First-principles data

PtMgH (No. 187) was studied in r²SCAN+rVV10, where its cell volume equals 37.02 Å³, its number of atoms in the cell equals 3 and its volume per atom equals 12.34 Å³.
Th2S3 (No. 62) was studied in PET-OMATPES (a learned potential that was trained on r²SCAN), at its own relaxed structure and not DFT's, where its cell volume equals 469.6 Å³ and its number of atoms in the cell equals 20.
Within MS-B86bl, VMoN (P4/nmm) is found to have a cell volume (6 atoms) of 66.33 Å³ and a volume per atom of 11.06 Å³.
Within MACE-MPA-0 (machine-learned potential), Ta2BaAs2O11 (No. 166) is found to have a cell volume (hexagonal axes) of 782.0 Å³ and a number of atoms in the cell of 48.
triclinic CrNaF3 was studied in r²SCAN+U, where its cell volume equals 254.4 Å³, its number of atoms in the cell equals 20 and its volume per atom equals 12.72 Å³.
K2RbI3 (No. 71) was studied in PET-OMat-S (machine-learned potential), where its cell volume (12 atoms) equals 581.8 Å³.
LaSO (No. 64) was studied in SevenNet-l3i5 (machine-learned potential), where its cell volume equals 471.7 Å³, its number of atoms in the cell equals 24 and its volume per atom equals 19.65 Å³.
Within PBE, Ga5Mn2Dy4 (No. 10) is found to have a cell volume (Z = 1) of 230.7 Å³.
B2 Mo0.5W0.5 was studied in PET-OMat-S (machine-learned potential), where its cell volume (2 atoms) equals 31.95 Å³.
AlYN2 (No. 156) was studied in PET-MAD-S 1.6 (machine-learned potential), where its cell volume (4 atoms) equals 57.26 Å³.
Zn6NbZr (No. 38) was studied in PBEsol, where its cell volume equals 733.6 Å³ and its number of formula units Z equals 6.
Within r²SCAN, FeSc2 (No. 139) is found to have a cell volume of 111.6 Å³ and a number of atoms in the cell of 6.
Ni6U2O11 (P4/mmm) was studied in r²SCAN+U, where its cell volume (19 atoms) equals 233.1 Å³.
Within r²SCAN, CuCo3 (No. 221) is found to have a cell volume (4 atoms) of 44.12 Å³.
Within r²SCAN, Mo2AlKO8 (No. 164) is found to have a cell volume of 187.7 Å³ and a number of formula units Z of 1.
Pd4Ni2Ge3 (No. 38) was studied in MACE-MPA-0 (machine-learned potential), where its cell volume (18 atoms) equals 260.3 Å³ and its volume per atom equals 14.46 Å³.